Simulation summary

Q: What does r2SCAN meta-GGA give for a neutral Se vacancy in orthorhombic Cu2GeSe3 in Imm2 (site 2b at 0 0.5 0.26, Se-rich)?
A: The unrelaxed formation energy is 2.59 eV and the change of net moment is 0.0 μB.

Task: estimate the r2SCAN meta-GGA result for a neutral W-on-Nb antisite (site 1 of 5) in Nb14WZn in P4/mmm (32-atom cell).
Answer: mean outward shift of the defect site's first shell of neighbours -0.026 Å and largest shift of a host atom 0.026 Å

Q: What does HSE06 hybrid DFT give for the CdAsP(0 1 1) surface in I2_12_12_1, orthorhombic (terminated by half a layer of Cd, with As beneath, from the bulk band edges)?
A: The surface electron affinity is 3.19 eV.

Task: estimate the r2SCAN meta-GGA result for SrZnAl in Cmce, orthorhombic.
Answer: energy of formation -0.24 eV/atom

Q: What does r2SCAN meta-GGA give for LiHC2O2 in P-1, triclinic?
A: The field gradient Vzz (Li) is -0.032 ×10²¹ V/m², the field gradient's asymmetry (Li) is 0.35, the quadrupole coupling size (Li) is 0.031 MHz, the highest NQR line (Li) is 0.016 MHz, the field gradient Vzz (H) is 2.84 ×10²¹ V/m² and the field gradient's asymmetry (H) is 0.04.

Task: estimate the r2SCAN+rVV10 result for Ba8NSe3S3 in R-3m.
Answer: plasma frequency 0.42 eV, rms Fermi velocity 1.45 ×10⁵ m/s, resistivity times mean free path 461 ×10⁻¹⁶ Ω m², lowest plasma frequency 0.39 eV, highest plasma frequency 0.43 eV and resistivity times mean free path along best axis 434 ×10⁻¹⁶ Ω m²

Q: What does r2SCAN meta-GGA give for CaMg9Ag3 in C2/m?
A: The colour CIELAB (L*) is 90, the colour CIELAB (a*) is 1, the colour CIELAB (b*) is 2 and the colour CIELAB (C*) is 2.

Task: estimate the r2SCAN with HSE06's shift result for a-Ti0.59Al0.29Ta0.12O1.91 (remark: a learned potential made the glass).
Answer: calculated Tauc gap 4.24 eV and refractive index at 633 nm 2.153

Task: estimate the r2SCAN meta-GGA result for Gd2HfO5 in Cmcm, orthorhombic (absolute temperature 300 K).
Answer: lattice thermal conductivity 9.1 W/(m K), isotopically pure lattice thermal conductivity 9.2 W/(m K), lattice thermal conductivity in 100 nm grains 5.7 W/(m K), lattice thermal diffusivity 4.4 mm²/s, isochoric heat capacity 2.09 MJ/(m³ K) and heat capacity weighted anharmonic linewidth percent of frequency 1.9

Task: estimate the HSE06 hybrid DFT result for Mn3PdS6 in R-3, rhombohedral.
Answer: calculated band gap 0.00 eV

Task: estimate the r2SCAN+rVV10 result for YInGa2I6 in R3.
Answer: energy above hull 102 meV/atom, cohesive energy 3.00 eV/atom, density 4.49 g/cm³ and formation energy with spin-orbit coupling -0.803 eV/atom

Task: estimate the r2SCAN+U result for Mg3FeSi2O8 in P21/c.
Answer: Curie Weiss temperature -2.7 K

Task: estimate the r2SCAN meta-GGA result for TiVMnCo in P4mm.
Answer: resistivity times mean free path along worst axis 13.2 ×10⁻¹⁶ Ω m² and spin polarisation of current 36 %

Q: What does r2SCAN+D3(BJ) give for neutral N at an interstitial site in Ag7Cu in Fm-3m, cubic (32-atom supercell)?
A: The density of states within about 0.4 eV of the Fermi level is 0.299 states/eV per atom.

Q: What does r2SCAN with HSE06 band edges give for B on the Si site in SrCaSi in Pnma, orthorhombic (remark: further charges may be stable)?
A: The transition level above valence band (+2/0) is 0.26 eV, the transition level below conduction band (+2/0) is 0.59 eV, the transition level above valence band (0/-1) is 0.67 eV and the transition level below conduction band (0/-1) is 0.19 eV.

Task: estimate the r2SCAN meta-GGA result for Nb3VMo8 in Immm, orthorhombic.
Answer: elastic constant (C44) 82.1 GPa, elastic constant (C55) 82.3 GPa and elastic constant (C66) 145 GPa

Task: estimate the r2SCAN meta-GGA result for Sr2Pd4GaSn3 in P-4m2, tetragonal.
Answer: colour CIELAB (L*) 86, colour CIELAB (a*) -3, colour CIELAB (b*) 19 and colour CIELAB (C*) 19

Task: estimate the r2SCAN+SOC result for electrons in Ba2ZnS3 in Pnma.
Answer: Seebeck coefficient at 900 K (doping 1e+18 per cm³) -592 μV/K, Seebeck coefficient at 900 K (doping 1e+19 per cm³) -394 μV/K, Seebeck coefficient at 900 K (doping 1e+20 per cm³) -206 μV/K and Seebeck coefficient at 900 K (doping 1e+21 per cm³) -73 μV/K

Q: What does HSE06 hybrid DFT give for V2Mn in I4/mmm, tetragonal?
A: The density of states within about 0.2 eV of the Fermi level is 0.368 states/eV per atom, the mean Fermi velocity is 5.933 10⁵ m/s, the shear modulus (Hill average) is 128.6 GPa, the Young's modulus (Hill average) is 329.4 GPa, the elastic constant C11 is 480.7 GPa and the elastic constant C12 is 136.9 GPa.

Q: What does HSE06 hybrid DFT give for N on O's site next to Sr on La's site in hexagonal La2O3 in P-3m1 (remark: the host may rearrange around N_O–Sr_La(+4); N_O–Sr_La(+4) may not be converged; the host may rearrange around N_O(+5); N_O(+5) may not be converged)?
A: The binding energy (positive if they attract) (N_O(+5) + Sr_La(-1) → N_O–Sr_La(+4)) is 1.25 eV.

Task: estimate the r2SCAN meta-GGA result for Cs2Np2O7 in C2/m, monoclinic.
Answer: energy above hull 0.0 meV/atom, cohesive energy 5.57 eV/atom, density 6.61 g/cm³ and formation energy with spin-orbit coupling -2.878 eV/atom

Q: What does r2SCAN meta-GGA give for Mg4PdPtSi2 in P-6m2, hexagonal?
A: The colour CIELAB (L*) is 76, the colour CIELAB (a*) is 1, the colour CIELAB (b*) is 2 and the colour CIELAB (C*) is 2.

Q: What does r2SCAN meta-GGA give for a NiAs/ZnS (001) stack?
A: The interface energy is 1.08 J/m².

Task: estimate the r2SCAN+U+rVV10 result for Mn2IBr2F in P3m1.
Answer: calculated least direct gap 2.86 eV and calculated band gap with spin-orbit coupling 1.84 eV

Task: estimate the r2SCAN meta-GGA result for CaYPdGa in F-43m, cubic.
Answer: volume 22.4 Å³/atom

Task: estimate the DFT (PBEsol) result for a neutral missing Ge atom (site 7 of 9) in Sn5Ge9Si2 in Cm, monoclinic (48-atom cell, chemical potentials of the pure elements).
Answer: defect formation energy 2.25 eV

Q: What does r2SCAN with HSE06 band edges give for a missing H atom in Na2CuH3 in Cmce, orthorhombic (8f site at (0, 0.16, 0.95)) (remark: further charges may be stable)?
A: The transition level above valence band (+1/0) is 1.75 eV, the transition level below conduction band (+1/0) is 1.90 eV, the transition level above valence band (0/-1) is 2.58 eV and the transition level below conduction band (0/-1) is 1.06 eV.

Q: What does r2SCAN meta-GGA give for La3RhPd2In3 in P-62m, hexagonal?
A: The states at the Fermi level is 0.69 per eV per atom.

Task: estimate the r2SCAN meta-GGA result for the ZrTiIr(0 1 3) surface in Imma, orthorhombic.
Answer: surface energy 2.43 J/m2

Task: estimate the r2SCAN meta-GGA result for SrRh3Si2 in Imma, orthorhombic.
Answer: field gradient Vzz (Sr) 8.62 ×10²¹ V/m², field gradient's asymmetry (Sr) 0.12, quadrupole coupling size (Sr) 63.6 MHz, highest NQR line (Sr) 10.6 MHz, field gradient Vzz (Si) -3.29 ×10²¹ V/m² and field gradient's asymmetry (Si) 0.68

Q: What does r2SCAN meta-GGA give for Ni5AuSn6 in R-3, rhombohedral (under biaxial strain of -0.75% in the (0001) plane)?
A: The lowest optical phonon at the zone centre (negative if imaginary) is 70.11 cm⁻¹.

Q: What does r2SCAN meta-GGA give for ScGa3Al2 in Cmmm?
A: The states at the Fermi level per eV per atom of its element (Sc 3d) is 0.42, the states at the Fermi level per eV per atom of its element (Ga 4s) is 0.084, the states at the Fermi level per eV per atom of its element (Ga 4p) is 0.18 and the states at the Fermi level per eV per atom of its element (Al 3p) is 0.14.